DFT results

| Formula | Symmetry | Theory | Remark | Result |
|---|---|---|---|---|
| AgGaTe2 | I-42d | DFT (PBEsol) | - | unit cell volume 477.2 Å³; number of formula units Z 4 |
| ordered Nb0.75Ta0.25Mo | P4/mmm | hybrid DFT (HSE06) | - | unit cell volume 131.5 Å³; number of atoms in the cell 8 |
| ZnRh2Te2 | P3m1 | DFT (r2SCAN) | - | unit cell volume (Z = 1) 105.9 Å³ |
| ordered Cd0.5Zn0.5O | P3m1 | DFT (PBEsol) | - | unit cell volume (4 atoms) 55.76 Å³; volume per atom 13.94 Å³ |
| Ga3Al3As5Bi | P3m1 | PET-OMat-S (machine-learned potential) | - | unit cell volume (12 atoms) 302.1 Å³; volume per atom 25.17 Å³ |
| Sc6SbAs2Se3 | C2/m | HISS+SOC | - | unit cell volume (Z = 2) 503.2 Å³; volume per atom 20.97 Å³ |
| VCuAs | P4/nmm | optPBE-vdW | - | unit cell volume 88.69 Å³; number of formula units Z 2 |
| Bi2InTe3 | C2/m | r2SCAN+rVV10 | - | unit cell volume (Z = 4) 1039 Å³; volume per atom 43.28 Å³ |
| WHfSi2 | P21/m | hybrid DFT (HSE06) | - | unit cell volume 124.0 Å³; number of atoms in the cell 8 |
| ordered In2Se0.5S0.5 | Amm2 | hybrid DFT (HSE06) | - | unit cell volume (12 atoms) 313.3 Å³ |
| GeTiO3 | R-3 | hybrid DFT (HSE06) | doubtful: it relaxed to a cell whose proportions differ from the given one's by over 8% | unit cell volume (hexagonal axes) 471.2 Å³; number of formula units Z 6 |
| NbSe | P-6m2 | DFT (PBEsol) | - | unit cell volume (Z = 1) 34.64 Å³ |
| KNa2Au3SbP | R3m | DFT (r2SCAN) | - | unit cell volume (hexagonal axes) 599.9 Å³; number of formula units Z 3; volume per atom 24.99 Å³ |
| Ba3SrRh2O9 | P-3m1 | CHGNet 0.3.0 (machine-learned potential) | - | unit cell volume 246.4 Å³; number of atoms in the cell 15 |
| Tb3Nb2B10 | P6/mmm | DFT (PBE) | - | unit cell volume (Z = 1) 162.4 Å³; volume per atom 10.83 Å³ |
| PdPt3Ga | Cmcm | DFT (r2SCAN) | - | unit cell volume 298.6 Å³; number of formula units Z 4; volume per atom 14.93 Å³ |
| BaSnP2S6 | P21 | r2SCAN+rVV10 | - | unit cell volume (20 atoms) 490.2 Å³ |
| EuZrSe3 | Pnma | DFT (r2SCAN) | - | unit cell volume (20 atoms) 506.8 Å³ |
| InSb3Se2Te4 | Pm | PET-MAD-S 1.6+D3(BJ) (machine-learned potential) | - | unit cell volume (10 atoms) 304.3 Å³ |
| RbIn2NbSe6 | P1 | r2SCAN+rVV10 | - | unit cell volume (10 atoms) 308.1 Å³ |
| SrCaNi2B2N2 | Pmma | r2SCAN+rVV10 | - | unit cell volume 197.1 Å³; number of formula units Z 2; volume per atom 12.32 Å³ |
| BaIrAs | P63/mmc | r2SCAN+rVV10 | - | unit cell volume 150.1 Å³; number of atoms in the cell 6 |
| Al2GaNSb2 | P3m1 | DFT (PBEsol) | - | unit cell volume (Z = 1) 136.4 Å³ |
| SnS | P4/nmm | MACE-MPA-0 (machine-learned potential) | doubtful: it relaxed to a cell whose proportions differ from the given one's by over 8% | unit cell volume (4 atoms) 109.4 Å³ |